Computed values

Calculations on strontium nickelate (SrNiO$_3$) (Pm$\bar{3}$m, no. 221) with r²SCAN+DMFT at 600 K (remark: with mostly assumed scattering) yield an electronic thermal conductivity κ$_e$ in the paramagnetic state at 600 K from DMFT of 10.2 W m⁻¹ K⁻¹.